DFT results

HgCd4SeTe4 (R3m) / GGA-PBEsol / volume 33.0 Å³ per atom